Simulation summary

Q: What does r²SCAN give for Co₅Ta [C2/m, no. 12]?
A: The calculated energy gap is 0.00 eV.

Task: estimate the HSE06 result for Ga₂Lu₄O₉ [P2₁/c, no. 14].
Answer: calculated minimum direct band gap 4.99 eV, D_calc 8.11 g/cm^3 and decomposition energy ΔEd (compound minus competing phases) 35 meV/atom

Task: estimate the r2SCAN+U result for Br₅CeKLi [C2/c, no. 15].
Answer: ΔEf -2.03 eV per atom

Q: What does OFR2 give for FI₂La [P6₃/mmc, no. 194]?
A: The orientationally averaged effective hole mass (harmonic average) is 0.823 mₑ.